1. a-Si0.75Na0.14Ti0.11O1.79: r2SCAN with HSE06's shift (remark: a learned potential made the glass) calculated optical gap E_opt from Tauc extrapolation 5.286 eV, refractive index at a wavelength of 633 nm 1.547
2. YGaS3 (Ama2): r2SCAN+SOC spin splitting of the valence band 0.00 meV, conduction-band spin splitting Δc 0.00 meV
3. Cs3AcSb2O8 (P-3m1): r2SCAN hull distance 48 meV atom⁻¹, cohesion energy 4.43 eV/atom, calculated density 5.32 g/cm³, DFT+SOC formation energy -2.038 eV/atom
4. BiSbAlS4Br (Cm): HSE06+D3(BJ) (remark: without LO-TO splitting) top zone-centre optical mode 378 cm⁻¹